DFT results

* luzonite-type InGa3P4 (P-43m): HSE06 volume of the conventional unit cell 173.1 Å³, number of formula units Z 1, volume per atom 21.64 Å³
* tetragonal In3AlP4 (I-42m): HSE06 volume of the unit cell 387.7 Å³, number of formula units Z 2, volume per atom 24.23 Å³
* orthorhombic Pt2GeSi (Pmma): SevenNet-l3i5 (machine-learned potential) cell volume 123.9 Å³, number of formula units Z 2, volume per atom 15.48 Å³
* tetragonal BaHgGe2O6 (P4_2/n): r2SCAN volume of the conventional unit cell (Z = 4) 693.6 Å³, volume per atom 17.34 Å³
* rhombohedral Pb2Hg2S3Se (R-3m): r2SCAN volume of the unit cell (hexagonal axes) 581.7 Å³, number of formula units Z 3, volume per atom 24.24 Å³
* D03 TaW3: revTPSS unit cell volume 256.5 Å³, number of formula units Z 4
* monoclinic Ca2HfRuO6 (C2/m): MACE-MPA-0 (machine-learned potential) unit-cell volume 250.1 Å³, number of formula units Z 2
* orthorhombic Be2AlO2N (Cmc2_1): HSE06 unit cell volume (24 atoms) 190.6 Å³
* monoclinic Y2InVO7 (Cm): PBEsol unit cell volume 337.0 Å³, number of formula units Z 2
* rhombohedral Ti3Nb2Al2 (R-3m): SCAN+rVV10 conventional cell volume (hexagonal axes) 352.6 Å³, number of formula units Z 3
* rhombohedral InAl3N2Sb2 (R3m): r2SCAN cell volume V (hexagonal axes) 484.9 Å³, number of formula units Z 3
* hexagonal Mn3Ru3BAs2 (P-62m): r2SCAN cell volume (9 atoms) 118.2 Å³
* cubic Ti6TeSe (Pm-3): r2SCAN cell volume V 132.6 Å³, number of formula units Z 1, volume per atom 16.58 Å³
* Sr4Mg4Co3Sn(PO4)8 (P1): r²SCANh volume of the conventional unit cell 624.5 Å³, number of atoms in the cell 52
* rock-salt ZrC (Fm-3m): PET-MAD-S 1.6 (machine-learned potential) unit cell volume 105.4 Å³, number of formula units Z 4, volume per atom 13.18 Å³
* Ti3ZrO (Pm-3m): PBEsol volume of the conventional unit cell 73.82 Å³, number of formula units Z 1
* monoclinic Zn2Si2PAs3 (C2): r²SCAN+D4 volume of the conventional unit cell 328.9 Å³, number of atoms in the cell 16
* monoclinic FePd4Co4 (C2/m): r2SCAN cell volume 234.8 Å³, number of atoms in the cell 18, volume per atom 13.05 Å³
* cubic NbW3 (Fm-3m): PBEsol volume of the unit cell 256.3 Å³, number of formula units Z 4
* trigonal Ga3Al3As2PSb3 (P31m): PBE unit cell volume (12 atoms) 313.4 Å³, volume per atom 26.12 Å³
* Cd2ZnSeTe2 (Cmc21): PET-MAD-S 1.6+D3(BJ) (machine-learned potential) cell volume 719.5 Å³, number of formula units Z 4, volume per atom 29.98 Å³
* trigonal In2CS (P3m1): PBEsol unit cell volume (Z = 1) 81.89 Å³
* rhombohedral TlBiHf2O6 (R3): r²SCANh cell volume (hexagonal axes) 434.4 Å³, number of formula units Z 3
* monoclinic AgAuBr2Cl2 (P2_1/c): rev-vdW-DF2 volume of the unit cell 315.0 Å³, number of atoms in the cell 12
* tetragonal Sr2ScTaO6 (P4/mmm): SevenNet-0 (machine-learned potential) unit-cell volume 136.6 Å³, number of atoms in the cell 10
* orthorhombic Pd6CuAl2 (Fmmm): r²SCAN+D3(BJ) unit cell volume (Z = 4) 498.6 Å³
* beta-PbF2: optB88-vdW cell volume 214.7 Å³, number of atoms in the cell 12
* TaNb3As4Se4 (C2): r2SCAN cell volume V 456.0 Å³, number of atoms in the cell 24
* orthorhombic In2BP2As (Imm2): PET-OMAD-S (machine-learned potential) volume of the unit cell 249.1 Å³, number of atoms in the cell 12
* hexagonal EuZn5 (P6/mmm): r²SCAN+rVV10 unit cell volume (Z = 1) 103.1 Å³
* orthorhombic W3ReO12 (Pmm2): r2SCAN unit cell volume 219.7 Å³, number of formula units Z 1, volume per atom 13.73 Å³
* LiTl2FeCl6 (P4/mbm): r²SCAN+U+rVV10 volume of the conventional unit cell 469.0 Å³, number of formula units Z 2